Simulation summary

Compound, Space group, Method, Result
C5H10N2O8Zn, P-1, r2SCAN+rVV10, "electrons per atom (filled shells, C 2p) 2.4; band centre from the valence band top (filled shells, C 2p) -4.87 eV; electrons per atom (filled shells, O 2p) 4.9; band centre from the valence band top (filled shells, O 2p) -3.22 eV"
YbPdSb, F-43m, r2SCAN meta-GGA, absorption of a small sphere in water (400 to 700 nm) 8.0 μm²/μm³; absorption of a small sphere in water (700 to 1350 nm) 14 μm²/μm³
Ba2Rh2Ga, R-3m, r2SCAN+SOC, density of states within about 0.2 eV of the Fermi level 0.564 states/eV per atom
CaAl2Se2S2, Cccm, r2SCAN meta-GGA, volume 23.7 Å³/atom
Ru3Se5F2, Pmma, r2SCAN+rVV10, calculated band gap 0.00 eV
La4Re6O19, I23, r2SCAN meta-GGA, states at Fermi level with spin-orbit coupling 0.09 per eV per atom
Ni6SiS2, I4mm, r2SCAN meta-GGA, largest atomic moment 0.37 μB; magnetisation 0.00 T; size of the spin polarisation at Fermi level 0.00 %; lead of parallel spins over the best other order -6 meV per magnetic atom
C13H15ClO7, P1, HSE06 hybrid DFT, calculated band gap 3.14 eV